TaVO4 (I41md)
functional: GW (G₀W₀@r2SCAN)
abs(E_VBM↑ − E_VBM↓): 2.56 eV
energy separation between the spin-up and spin-down conduction band minima: 0.62 eV
QP renormalization factor Z_VBM: 0.62
Z factor at the conduction band edge: 0.63